Calculated properties

[r2SCAN+U] Sr2HfVO6 [#12]: shortest V–O bond length = 1.87 Å, shortest Hf–O bond length = 2.06 Å, shortest Sr–O bond length = 2.61 Å
[r2SCAN+rVV10] rock-salt MgO(100) deposited on cubic TaN(100), which rearranged (remark: this method missed its lab check): film's static dielectric constant along the surface normal = 9.86
[r2SCAN with HSE06 band edges] PtTl on amorphous SiO2 (remark: a learned potential made the glass; doubtful): p-type Schottky barrier height = 5.44 eV
[r2SCAN+rVV10] Zn3(AsO4)2·8H2O [#12]: heat capacity per unit mass at constant volume and 298 K = 0.791 kJ/(kg K)
[r2SCAN] Al0.78La0.22O0.88N0.41 glass (remark: a learned potential made the glass): static dielectric constant = 14.2
[r2SCAN+rVV10] Sr2FeTaO6 [#14] (remark: not the ground state): maximum local spin moment = 4.081 Bohr magnetons
[r2SCAN+U] Ti2NbO5 [#1] (remark: the magnetic order is undecided): magnetic moment per atom = 0.12 Bohr magnetons per atom
[r2SCAN] CaZn2Cu4 [I4/mmm]: e-ph resistivity at 300 K (I ∥ ab) = 11.69 μΩ·cm, c-axis resistivity due to electron-phonon scattering at 300 K = 12.13 μΩ·cm, electron-phonon coupling constant λ = 0.342, conduction-electron mean free path at 300 K = 10.79 nm
[r2SCAN+rVV10] KLaPuCl6 [#163]: electron effective mass for density of states calculations = 15 m₀, effective DOS N_c (T = 300 K) = 1.5e+21 cm^-3, separation between the lowest conduction band and the next one of the same spin = 0.00 eV, absolute energy difference between the majority- and minority-spin conduction band edges = 0.14 eV, hole DOS mass m_dh = 25 m₀, N_v at 300 K = 3.2e+21 cm^-3
[r2SCAN+rVV10] Se54Sb26Ge20 glass (remark: a learned potential made the glass; this method failed its lab check; its conductivities tend to be low): k_AF (T = 100 K) = 0.144 W/m·K, k_AF (T = 150 K) = 0.152 W/m·K, k_AF (T = 200 K) = 0.155 W/m·K, k_AF (T = 250 K) = 0.157 W/m·K, k_AF (T = 400 K) = 0.159 W/m·K, k_AF (T = 500 K) = 0.160 W/m·K
[PBEsol] FeNi14Si [#123], neutral interstitial C atom, 32-atom cell: density of states within about 0.4 eV of the Fermi energy = 1.202 states/eV per atom, spin polarization near the Fermi level = -34.91 %, M_tot per cell = 14.88 Bohr magnetons, maximum local spin moment = 2.687 Bohr magnetons
[r2SCAN+rVV10] BaZr4S8 [#166]: bulk modulus = 43 GPa
[r2SCAN+rVV10 with HSE06 band edges] Y2ZnSe4 [#227], vanadium on the Zn site (remark: further charges may be stable): number of unpaired electrons per defect of charge +1 = 2
[r2SCAN+rVV10] SrCdBiF [#129]: average volume per atom = 24.1 Å³ per atom
[PBEsol] CaGeSe2O8 [#166], on the lattice of CaGeS2O8: calculated band gap = 1.30 eV
[PBEsol] ZrNb2Fe4Si [#160]: magnetic moment per atom = 0.00 Bohr magnetons per atom
[r2SCAN + SOC] La3WN5 [I4/mcm], electrons (remark: The undoped crystal's own electrons and holes change the coefficient by 10 μV/K or more up to 10¹⁹ per cm³ at 900 K, and the second set's often at heavier doping and lower temperature too. Those values hang on the gap, and on giving electrons and holes the same relaxation time. r2SCAN usually makes a gap too narrow. HSE06 gives these bands a gap of 1.57 eV): largest ratio of power factor to scattering time at 300 K = 17 ×10¹⁰ W/(m K² s), largest ratio of power factor to scattering time at 600 K = 34 ×10¹⁰ W/(m K² s), largest ratio of power factor to scattering time at 900 K = 42 ×10¹⁰ W/(m K² s)
[r2SCAN] Ni3Rh4 [#8]: μ_0M_s = 0.59 T, spin polarization at E_F = -15 %
[r2SCAN+rVV10 with HSE06 band edges] HfNCl on WTe2 (remark: this method failed a lab check: barrier for holes): VBO (WTe2 relative to HfNCl) = 2.81 eV
[Eliashberg theory (on r2SCAN's linear response, with PBEsol's spin-orbit correction)] Y2CuSn6 [#65]: electronic heat capacity coefficient calculated with r2SCAN, after any correction for spin-orbit interaction = 7.14 mJ/(mol K²), anisotropic Migdal–Eliashberg critical temperature T_c (r²SCAN, SOC-corrected where applicable) = 0.0 K, electron-phonon coupling constant λ = 0.31, superconducting critical temperature T_c from the isotropic Eliashberg equations = 0.0 K, λ_ep⟨(ħω)²⟩ in r²SCAN, including any correction for spin–orbit coupling = 55 meV², ω_log (r2SCAN, with any SOC correction) = 11.6 meV
[r2SCAN+U] Rb3CeF6 [Fm-3m]: enthalpy of formation = -3.45 eV atom⁻¹
[r2SCAN] MgO [#225], diffusion of the Ti_Mg-V_Mg complex, rock-salt, q = 0: E_m (3D) = 3.11 eV, energy at the top of the highest solute-atom jump = 3.11 eV
[r2SCAN+U] VSb(PO4)2 [#11]: B/G ratio = 1.84, longitudinal sound velocity v_L = 4.96 km s⁻¹, transverse speed of sound = 2.78 km s⁻¹, mean sound velocity v_m = 3.10 km s⁻¹, Debye temp. = 392 K, minimal lattice thermal conductivity (k_min) = 1.1 W/m·K
[r2SCAN+rVV10 shifted to the HSE06 gap] NpTeI [#59]: calculated absorption onset energy minus bandgap = 0.08 eV, direct absorption onset at α = 10 μm⁻¹ = 2.35 eV, direct-transition absorption coefficient α(589 nm) = 3.6 per μm, ideal PCE at 0.5 μm absorber thickness (direct transitions only) = 23.1 %
[r2SCAN+rVV10] tetragonal AgLaOS(001) deposited on tetragonal NaMgAs(001): minimum distance across the interface d_min = 2.49 Å
[r2SCAN] ZrRhPdGa [#216]: number of electrons in occupied 4d states per Zr atom = 2.8, DOS-weighted average of E − E_F over occupied Zr 4d states = -3.21 eV, number of electrons in occupied 4d states per Rh atom = 8.4, DOS-weighted average of E − E_F over occupied Rh 4d states = -2.85 eV, number of electrons in occupied 4d states per Pd atom = 9.2, DOS-weighted average of E − E_F over occupied Pd 4d states = -3.97 eV
[r2SCAN] Ca2RhGa6 [C2/m]: shortest Rh–Ga bond length = 2.52 Å, shortest Ca–Ga bond length = 3.03 Å
[r2SCAN] BaNi2In [P63/mmc]: ρλ along the worst axis = 49.7 ×10⁻¹⁶ Ω m²
[r2SCAN + SOC] Rb2MnSc2Se6 [#12]: spin contribution to the magnetization = 0.11 T
[PBEsol] Fe13Ir3 [#123]: average volume per atom = 11.9 Å³ per atom
[r2SCAN+U] CuCoInO4 [#2]: maximum local magnetic moment = 2.47 Bohr magnetons
[r2SCAN] CaBiRuO6 [#163]: 298 K rms displacement ⟨u_c²⟩^(1/2) of calcium atoms = 0.080 Å, rms displacement of Ca perpendicular to c at 298 K = 0.090 Å, 298 K rms displacement ⟨u_c²⟩^(1/2) of bismuth atoms = 0.092 Å, rms displacement of Bi perpendicular to c at 298 K = 0.067 Å, 298 K rms displacement ⟨u_c²⟩^(1/2) of ruthenium atoms = 0.083 Å, rms displacement of Ru perpendicular to c at 298 K = 0.064 Å